First-principles data

## Sc₈C₂BiPb₃ (Amm2, no. 38)
r2SCAN results
theoretical density: 6.648 g/cm^3
mean distance to the closest neighbouring atom: 2.484 Å
lattice parameter along the a axis: 6.349 Å
lattice constant b: 6.349 Å
length of lattice vector c: 15.05 Å
average distance from Pb to its 9 nearest neighbors: 3.142 Å

## Mg₂In₂Bi₃ (P1̄, no. 2)
r2SCAN+rVV10 results
elastic stiffness C24: -9.7 GPa
elastic stiffness C25: 4.6 GPa
elastic stiffness C26: 8.3 GPa
elastic stiffness C34: -8.7 GPa
elastic stiffness C35: 4.6 GPa
elastic stiffness C36: 4.3 GPa

## AgAuTe (C2/m, no. 12)
HSE06 results
calculated SOC-corrected band gap: 0.00 eV

## CuRhS₂ (P2₁/m, no. 11)
r2SCAN results
CBM effective mass: 0.37 m_0

## CdPbCl6 (R-3)
SevenNet-0+D3(BJ) (machine-learned potential) results
formation enthalpy: -0.94 eV atom⁻¹

## Cs₃CrF₇ (Pbam, no. 55)
r2SCAN+U results
energy above the hull (EAH): 0.0 meV per atom
theoretical density: 4.44 g/cm^3

## TiMoGe₂Si₂ (Amm2, no. 38), under uniaxial strain of +1% in the [001] direction
r2SCAN results
volume per atom: 14.6 Å^3/atom

## AgInTeSe (I2₁2₁2₁, no. 24), missing Te atom
HSE06 results
remark: further charges may be stable
(2+/0) charge transition level above the VBM: 0.30 eV
(2+/0) charge transition level below the CBM: 0.65 eV

## Na₄OBr₂(001) slab (I4/mmm, no. 139)
r2SCAN results
surface ionization potential: 4.33 eV

## ZrMnGe (I4/mmm)
r2SCAN results
formation enthalpy: -0.67 eV atom⁻¹

## cubic ZnS
MS2 results
bulk modulus: 80 GPa
observed: bulk modulus = 77.1 GPa (sphalerite, 298 K, adiabatic, from single-crystal constants)

## InSbS₃ (C2/m, no. 12)
r2SCAN+rVV10 results
energy above the hull (EAH): 99 meV per atom
cohesive energy (E_coh): 3.39 eV atom⁻¹
theoretical density: 4.53 g/cm^3
SOC-corrected formation energy: -0.452 eV atom⁻¹

## Ir₅Ru₃ (P4/mmm, no. 123)
SevenNet-l3i5 (machine-learned potential) results
bulk modulus: 342 GPa

## Ba₂ZrSnO₆ (Fm3̄m, no. 225)
r2SCAN results
Ba root mean square displacement (1D RMSD) at 0 K: 0.036 Å
Zr root mean square displacement (1D RMSD) at 0 K: 0.031 Å
Sn root mean square displacement (1D RMSD) at 0 K: 0.028 Å
O root mean square displacement (1D RMSD) at 0 K: 0.060 Å

## SiP (Cm, no. 8)
r2SCAN+rVV10 results
lattice parameter along the a axis: 6.087 Å
lattice constant b: 3.515 Å
length of lattice vector c: 7.952 Å
theoretical density: 2.385 g/cm^3
mean distance to the closest neighbouring atom: 2.262 Å
average distance from Si to its 3 nearest neighbors: 2.262 Å
observed: SiP (Cmc21): density = 2.4 g/cm³ (powder)

## Ba2PtIn3 (Cm)
r2SCAN results
R at λ = 450 nm: 45 %
R at λ = 550 nm: 49 %
R at λ = 633 nm: 52 %
R at λ = 650 nm: 52 %